DFT results

Crystal; Space group; Case; Functional; Cell parameter a [Å]; observed
rock salt SmS; Fm-3m; 4f electrons not frozen in the core; B3LYP; 6.071; a = 5.97 Å